Simulation summary

Within PET-OMat-S (machine-learned potential), trigonal barium titanium selenide (P3m1) is found to have a cell volume of 138.8 Å³ and a number of atoms in the cell of 5.

orthorhombic Ni2CuTi5 (Imm2) was studied in PBEsol, where its cell volume equals 222.6 Å³ and its number of formula units Z equals 2.

rhombohedral lithium bismuthate (R-3c) was studied in PBEsol, where its cell volume (hexagonal axes, Z = 6) equals 359.8 Å³ and its volume per atom equals 11.99 Å³.

Within HSE06+D3, tetragonal antimony oxybromide (P4/nmm) is found to have a cell volume of 121.5 Å³ and a number of formula units Z of 2.

orthorhombic LaSiH (Cmcm) was studied in r2SCAN, where its cell volume (Z = 4) equals 217.4 Å³ and its volume per atom equals 18.12 Å³.

Within TPSS, monoclinic In3NPAs (Cm) is found to have a cell volume (24 atoms) of 560.3 Å³ and a volume per atom of 23.34 Å³.

NiAg7 (I4/mmm) was studied in PBEsol, where its cell volume (16 atoms) equals 253.5 Å³ and its volume per atom equals 15.85 Å³.

Within r2SCAN+D3(BJ), orthorhombic CaYC4 (Cmmm) is found to have a cell volume (12 atoms) of 172.4 Å³.